DFT results

We ran r²SCAN+rVV10 on O$_{3}$SnW in Cmcm, No. 63 and found that its conventional cell volume is 2587 Å³ and its number of formula units Z is 32.
When CSi$_{3}$ in P3m1, No. 156 is calculated with Tersoff (force field), the conventional cell volume (4 atoms) is 57.83 Å³.